{"formula": "SrZr₃O₇", "sg": "Cmcm", "xc": "a learned potential, on a structure that the potential relaxed and DFT didn't", "MLIP-relaxed volume (no DFT relaxation) [Å^3/atom]": 12.80, "MLFF formation energy E_form of the MLFF-optimised structure without DFT re-optimisation [eV per atom]": -3.689, "ML-potential decomposition energy (negative if stable, structure relaxed by the potential and not by DFT) [meV atom⁻¹]": 65}
{"formula": "GaSn₂Sb", "sg": "I4̄2d", "xc": "a learned potential, on a structure that the potential relaxed and DFT didn't", "MLIP-relaxed volume (no DFT relaxation) [Å^3/atom]": 31.35, "MLFF formation energy E_form of the MLFF-optimised structure without DFT re-optimisation [eV per atom]": -0.029, "ML-potential decomposition energy (negative if stable, structure relaxed by the potential and not by DFT) [meV atom⁻¹]": 80}